Calculated properties

With r2SCAN meta-GGA, we obtain for Ni4RhZn5 [P4/mmm] (remark: metallic, and in good metals electrons carry most of the heat) a bulk modulus divided by modulus of rigidity of 3.47, a longitudinal speed of sound of 5.12 km/s, a vt of 2.33 km/s, a Debye-averaged speed of sound of 2.63 km/s, a Debye temperature TD of 343 K and a minimal lattice thermal conductivity (k_min) of 1.0 W m⁻¹ K⁻¹.
Calculations on AgAlSeTe [Cc] with mBEEF yield a volume per atom of 27.6 Å³/atom.
Calculations on FeCo4Cu3 [Pmmm] (+1% biaxial strain in the (100) plane) with r²SCAN-L yield a total magnetic moment per atom of 1.19 μB per atom.
With r2SCAN meta-GGA, we obtain for LaYIn [P63/mmc] a bandwidth of hyperbolic dispersion of 0.00 eV and an average interband ε₂ between 800 and 2500 nm of 28.
Calculations on CuSiF6 [P-1] (on the lattice of CuGeF6) with r2SCAN meta-GGA yield a total magnetic moment per atom of 0.12 μB per atom.
With r²SCAN+rVV10 and r²SCAN, we obtain for La5AgTe8 [I-4] a strongest infrared line wavenumber of 105 1/cm, an IIR of the strongest band of 480 km/mol, an IR intensity summed over all modes of 3457 km/mol and a max. polar LO freq. of 165 1/cm.
With r2SCAN meta-GGA, we obtain for BaCrPO6 [P312] (on the lattice of BaMoPO6) a theoretical bandgap energy of 0.43 eV.
With r2SCAN meta-GGA, we obtain for CsKLiH3 [P21/m] a CBM effective mass of 1.20 mₑ.
Calculations on CsKPbCl6 [P312] with r²SCAN+rVV10 yield an energy above the convex hull of 95 meV per atom, an atomization energy per atom of 2.96 eV atom⁻¹, a volumetric mass density of 2.92 g/cm³ and a formation energy E_f calculated with spin–orbit coupling (SOC) of -1.524 eV atom⁻¹.
With r²SCAN + SOC, we obtain for Co2SbTe3 [Pm] a spin magnetization of 0.09 T.
Calculations on Cs2SiSeS2 [C2/m] with r²SCAN+rVV10 yield a centroid of the occupied S 3p PDOS (E_VBM = 0) of -2.05 eV.
With r2SCAN meta-GGA, we obtain for BeAlBON2 [R3m] a theoretical bandgap energy of 5.94 eV.